Rh5Zn (Cmmm); DFT (r2SCAN); Rh 4d partial density of states at the Fermi level per eV per Rh atom: 1.37; Zn 3d partial density of states at the Fermi level per eV per Zn atom: 0.036
Cu2 Pd3 Zr2 (C2/m); DFT (r2SCAN); ħω_p (intraband, unscreened): 3.25 eV; lowest bare plasma energy over all polarisations: 2.65 eV; lowest plasmon energy: 12.05 eV; α_s (opaque sample): 47 %; visible transmittance T_vis at a film thickness of 10 nm: 25 %; hyperbolic bandwidth: 0.00 eV
Ca3 Mg3 Zn2 (P-62m); DFT (r2SCAN); optical reflectivity R at 450 nm: 72 %; optical reflectivity R at 550 nm: 77 %; optical reflectivity R at 633 nm: 80 %; optical reflectivity R at 650 nm: 80 %
Ga2 Ge1 Mg1 N4 (I-42m); DFT (PBEsol); total (electronic + ionic) dielectric constant: 9.9
C12H8Br2FeN4 (Pnnm); r2SCAN+rVV10 (remark: has imaginary modes); phonon cutoff frequency: 3225 cm-1
ordered Mg0.5Zn1.5Cu (P63/mmc); DFT (r2SCAN); ħω_p (intraband, unscreened): 7.77 eV; lowest bare plasma energy over all polarisations: 6.70 eV; lowest plasmon energy: 12.55 eV; −ε_1/ε_2 at 633 nm: 0.91; α_s (opaque sample): 23 %; visible transmittance T_vis at a film thickness of 10 nm: 19 %
Ti5Al2C3(0001) [R-3m]/Ga2AsP(100) [P-4m2] [zincblende (110)] junction; r2SCAN+rVV10 (remark: this method failed a lab check: work of separation); work of separation per unit area: 3.24 J m⁻²
Cd1 S3 Se1 Zn3 (Pmm2); DFT (PBEsol); E_form: -0.73 eV per atom
O4 V2 Zn1 (I41/a); r2SCAN+U; rms vibrational amplitude of zinc along a single axis at T = 298 K: 0.072 angstrom; rms vibrational amplitude of vanadium along a single axis at T = 298 K: 0.062 angstrom; rms vibrational amplitude of oxygen along a single axis at T = 298 K: 0.070 angstrom
C8H7ClO2Ru (P-1); optB88-vdW (remark: doubtful: it includes the strain energy of another functional's geometry); E_form: -0.25 eV per atom
AlGeS (R-3m); r2SCAN+rVV10; B/G: 1.61; longitudinal sound velocity: 4.82 km/s; v_t: 2.81 km/s; average speed of sound: 3.12 km/s; Debye temperature T_D: 331 K; lower limit of lattice thermal conductivity: 0.74 W/(m K)
Rb2PO3F (rubidium monofluorophosphate) (Pnma); DFT (r2SCAN); hole effective mass along [010]: 3.5 m_0; c-axis hole mass m_h,c: 4.5 m_0; hole effective mass along a: 43 m_0
Ca1 Cr1 La1 O6 Sn1 (Pc); r2SCAN+U and HSE06; frequency of the most intense IR-active phonon: 397 cm-1; band strength A of the most intense IR absorption: 927 km/mol; total IR intensity: 8702 km/mol; maximum polar-mode LO frequency ω_LO: 718 cm-1
ordered Sc0.5Al0.5N (C2/m); PET-OMat-S (machine-learned potential); V/N: 10.1 Å³ per atom
Au1 Eu1 Ge1 (Imm2); DFT (r2SCAN); spontaneous magnetization: 1.24 T; spin polarization at the Fermi level: 76 %
ordered GaP0.8As0.2 (I-4m2); DFT-LDA; V/N: 20.2 Å³ per atom
Bi4Ti3O12 (bismuth titanate) (C2/m); DFT (r2SCAN); E_form: -2.26 eV per atom
B1 Mo1 Tc1 (Cmcm); DFT (r2SCAN); E_form: -0.28 eV per atom
Pt1 Ru1 Sn2 Ta2 (I-42d); DFT (r2SCAN); B/G: 2.42; longitudinal sound velocity: 4.77 km/s; v_t: 2.46 km/s; average speed of sound: 2.76 km/s; Debye temperature T_D: 303 K; lower limit of lattice thermal conductivity: 0.74 W/(m K)
Hf3 Ni2 Zr2 (C2/m), (101) surface plane, no spin; DFT (r2SCAN); vacuum work function: 4.14 eV
Ga1 Mn1 Ni14 (Amm2); DFT (r2SCAN); intraband plasma frequency: 4.73 eV; root-mean-square Fermi velocity: 3.08 ×10⁵ m/s; λ × ρ_0: 9.08 ×10⁻¹⁶ Ω m²; smallest intraband plasma frequency: 4.38 eV; largest principal plasma frequency: 5.11 eV; electrical resistivity times electron mean free path (ρ·λ) for transport along the best axis: 6.97 ×10⁻¹⁶ Ω m²
La3 O14 Y1 Zr4 (R-3m); DFT (r2SCAN); CBM effective mass: 1.00 m_0
Fe1 I1 O6 Rb1 (P312); SCAN; CBM effective mass: 3.36 m_0
AgCd2PaO6 (C2/m); r2SCAN shifted to the HSE06 gap; refractive index at 589 nm at 57° to the c axis: 2.08; refractive index along the b axis at 589 nm: 2.49; principal refractive index at 589 nm (31° from a): 2.62
Cr1 Ni6 Sb1 (P4/mmm), -0.8% uniaxial strain along [110]; DFT (PBEsol); electronic DOS in a window of about ±0.2 eV centered on the Fermi energy: 0.999 states/eV per atom; spin polarization P close to the Fermi level: 51.14 %; largest atomic spin magnetic moment: 1.933 Bohr magnetons; strain energy per atom: 0.564 meV per atom; uniaxial stress (tension positive): -2.057 GPa
La1 P1 Rh2 Sb1 (P4/nmm); DFT (r2SCAN); per-atom electron population of the occupied La(5d) states: 2.2; La 5d-band center vs. E_F (occupied states): -2.79 eV; per-atom electron population of the occupied La(4f) states: 0.2; La 4f-band center vs. E_F (occupied states): -2.02 eV; per-atom electron population of the occupied Rh(4d) states: 8.4; Rh 4d-band center vs. E_F (occupied states): -2.90 eV
HoAsO4 (I41/amd), N on O's site; r2SCAN with HSE06 band edges; 0–0 transition energy for electron capture starting from charge state 0: 3.13 eV; Franck–Condon relaxation energy on electron trapping by the 0 charge state: 1.12 eV; mean phonon energy E_ph for capture of an electron by the 0 charge state: 61 meV; lower bound on the HR factor for electron capture at charge 0: 18.4; PL band maximum ħω_max for radiative capture of a CBM electron in charge state 0: 2.02 eV
Im-3m Nb(111) on Cmce KO(111); r2SCAN+rVV10 with HSE06 band edges (remark: this method failed a lab check: a barrier's change between two metals on one substrate); Φ_Bn: 2.62 eV; Φ_Bp: 1.62 eV
Au3 Cu12 Pd1 (P4/mmm); DFT (r2SCAN); ħω_p (intraband, unscreened): 6.53 eV; lowest bare plasma energy over all polarisations: 6.31 eV; −ε_1/ε_2 at 633 nm: 1.1; α_s (opaque sample): 24 %; visible transmittance T_vis at a film thickness of 10 nm: 35 %; hyperbolic bandwidth: 0.00 eV
ordered In0.875Al0.125P (F-43m), H at an interstitial site; hybrid DFT (HSE06); (−/+) charge transition level above the VBM: 1.23 eV; (−/+) charge transition level below the CBM: 0.47 eV
Au3 Hf1 (Pmmn); DFT (r2SCAN); rms displacement u_rms of Hf along [100] at T = 298 K: 0.073 angstrom; rms vibrational amplitude of Hf in the b direction at 298 K: 0.080 angstrom; √⟨u_c²⟩ of Hf at 298 K: 0.076 angstrom; rms displacement u_rms of Au along [100] at T = 298 K: 0.080 angstrom; rms vibrational amplitude of Au in the b direction at 298 K: 0.091 angstrom; √⟨u_c²⟩ of Au at 298 K: 0.077 angstrom
Ba1 H1 Sb1 (P1), -3% biaxial strain in the (010) plane; DFT (PBEsol) (remark: doubtful: the gap is so narrow that the bands may be inverted); harmonic average of the effective mass of holes over crystal directions: 0.344 m_0